Computed values

With GGA-PBEsol, we obtain for Ti4CN3 (Amm2, orthorhombic) a formation energy of -1.23 eV/atom.